Computed values

With DFT (r2SCAN), we obtain for Ca1 Cr7 O12 [Im-3] (remark: another spin order may be lower) a net magnetisation of 20.0 μB per formula unit.
Calculations on yttrium molybdate [Pba2] with r2SCANh yield a net magnetisation of 0.00 μB per formula unit.
With r2SCAN+rVV10, we obtain for Cs1 Rb1 Te3 [Cmc2_1] a net magnetisation of 0.00 μB per formula unit.
With DFT (r2SCAN), we obtain for Hf1 Sn1 [P2_13] a net magnetisation of 0.00 μB per formula unit.
Calculations on Mo2 Na1 O4 Rb1 [R-3m] with r2SCAN+U yield a net magnetisation of 0.00 μB per formula unit.
Calculations on Ag2 Mn2 O7 Si2 [Ama2] with PBE+U yield a net magnetisation of 0.00 μB per formula unit.
Calculations on S4 Sc6 Zn1 [C2/m] with DFT (r2SCAN) yield a net magnetisation of 0.00 μB per formula unit.
With r2SCAN+rVV10, we obtain for bismuth orthoborate [P6_322] a net magnetisation of 0.00 μB per formula unit.
With DFT (r2SCAN), we obtain for Ge3 Ra1 Rh4 [P4/mmm] a net magnetisation of 0.00 μB per formula unit.
With r2SCAN+rVV10, we obtain for stannite Ag2CdGeSe4 [I-42m] a net magnetisation of 0.00 μB per formula unit.
With DFT (r2SCAN), we obtain for F7 Lu1 Tl1 Y1 [Cmcm] a net magnetisation of 0.00 μB per formula unit.
Calculations on barium manganese fluoride [Cmc2_1] with r2SCAN+rVV10 (remark: not the ground state) yield a net magnetisation of 5.00 μB per formula unit.
Calculations on calcium metavanadate [C2/m] with hybrid DFT (HSE06) yield a net magnetisation of 0.00 μB per formula unit.
Calculations on Mo10 Pb1 Re2 S10 Se6 Th1 [P-1] with DFT (r2SCAN) yield a net magnetisation of 0.00 μB per formula unit.
With DFT (r2SCAN), we obtain for Co1 Ni5 Pt6 [Immm] a net magnetisation of 9.01 μB per formula unit.
Calculations on marcasite-type nickel diselenide with DFT-PBEsol yield a net magnetisation of 0.00 μB per formula unit.
With r2SCAN+U, we obtain for Mn2 Na6 O15 V4 [P2/c] a net magnetisation of 10.00 μB per formula unit.
Calculations on LiMgF3 [Pnma] with DFT-PBEsol yield a net magnetisation of 0.00 μB per formula unit.
Calculations on Gd3 In1 Na2 S6 [C2/m] with v2-sregTM (remark: another spin order may be lower) yield a net magnetisation of 21.0 μB per formula unit.
Calculations on In1 Nb4 Se4 Te4 [R3m] with r2SCAN+rVV10 yield a net magnetisation of 1.00 μB per formula unit.
With DFT (r2SCAN), we obtain for AgMnF4 [P21/c] (remark: the magnetic order is undecided) a net magnetisation of 4.00 μB per formula unit.
Calculations on α-AlF3 [R-3c] with DFT (r2SCAN) yield a net magnetisation of 0.00 μB per formula unit.
Calculations on PdPt3 [Pm-3m] with DFT (r2SCAN) yield a net magnetisation of 1.2 μB per formula unit.
Calculations on B2 C2 Mg1 [Pbcn] with DFT (r2SCAN) yield a net magnetisation of 0.00 μB per formula unit.
With DFT (r2SCAN), we obtain for Ba5 Bi2 O2 [P4/mmm] a net magnetisation of 0.00 μB per formula unit.
Calculations on Fe2 Ga4 Ti1 [I4/mmm] with DFT (r2SCAN) yield a net magnetisation of 6.06 μB per formula unit.
With DFT-PBE, we obtain for Ba1 In1 Li1 Sb2 [P2/m] a net magnetisation of 0.00 μB per formula unit.
With RPBE, we obtain for Cr1 O2 Pd1 [R-3m] (remark: in its own antiferromagnetic order) a net magnetisation of 0.00 μB per formula unit.
Calculations on Al1 F6 Ga1 [P312] with PBE0 yield a net magnetisation of 0.00 μB per formula unit.
Calculations on Co2Cu [P-3m1] with DFT-PBEsol (remark: other calculations of this phase find no net moment) yield a net magnetisation of 3.17 μB per formula unit.
With DFT-PBEsol, we obtain for potassium trifluorostannate(II) [R3c] a net magnetisation of 0.00 μB per formula unit.
With DFT (r2SCAN), we obtain for F6 H1 Ir1 K1 [P1] a net magnetisation of 1.00 μB per formula unit.